Q: What does SevenNet-l3i5 (machine-learned potential) give for Rh2O3(II)-type In$_2$O$_3$?
A: The unit cell volume (20 atoms) is 257.1 Å³ and the volume per atom is 12.85 Å³.